WMoRu4Ir2 [Amm2] by r²SCAN -> unit cell volume (16 atoms) 225.8 Å³, volume per atom 14.12 Å³
CuZnO2 [#156] by SevenNet-0 (machine-learned potential) -> unit cell volume (4 atoms) 48.26 Å³, volume per atom 12.06 Å³
Mg6Pd [#139] by r²SCAN -> unit cell volume (Z = 2) 288.7 Å³
TiAuZn2 [#123] by vdW-DF3-opt1 -> unit cell volume (4 atoms) 61.29 Å³